Simulation summary

Formula, Symmetry, Theory, Result
Y(OH)3·H2O, "Pmn2_1, No. 31", r2SCAN+rVV10, unit cell volume (20 atoms) 154.6 Å³; volume per atom 7.730 Å³
La3CI6, "P-1, No. 2", r²SCAN, unit cell volume 944.2 Å³; number of atoms in the cell 20; volume per atom 47.21 Å³
TiSb2P2, "Amm2, No. 38", rMS-RPBEl, unit cell volume 216.4 Å³; number of formula units Z 2; volume per atom 21.64 Å³
CdGa2GeO6, "P-3m1, No. 164", PBE+D3(BJ), unit cell volume (Z = 1) 120.0 Å³
TaMoNb4W10, "Amm2, No. 38", PBEsol, unit cell volume 516.7 Å³; number of atoms in the cell 32
Cu2TaNiS4, "P-42m, No. 111", r2SCAN+rVV10, unit cell volume (8 atoms) 159.4 Å³
Y2V2O7, "P-1, No. 2", r2SCAN+U, unit cell volume 319.9 Å³; number of atoms in the cell 22
Na2IrO4, P-1, r²SCAN, unit cell volume 187.0 Å³; number of atoms in the cell 14
CdHgSe2, "P-4m2, No. 115", RPBE, unit cell volume 126.8 Å³; number of formula units Z 1; volume per atom 31.69 Å³
Hf3GeO8, "C2/m, No. 12", PET-MAD-S 1.6 (machine-learned potential), unit cell volume 280.3 Å³; number of atoms in the cell 24; volume per atom 11.68 Å³
Co3C2, "P-3m1, No. 164", r²SCAN, unit cell volume 352.8 Å³; number of formula units Z 8
RbCu3TeSe, "P3m1, No. 156", PBEsol, unit cell volume (6 atoms) 170.2 Å³
Au5CuSn6, "P-31m, No. 162", r²SCAN, unit cell volume (12 atoms) 266.9 Å³
PbMoF6, "Fm-3m, No. 225", PBEsol, unit cell volume (32 atoms) 675.8 Å³
In3P2As, "Cc, No. 9", PBEsol, unit cell volume 629.5 Å³; number of atoms in the cell 24
KAgZn3O4, "Cm, No. 8", MACE-MPA-0 (machine-learned potential), unit cell volume (Z = 2) 257.6 Å³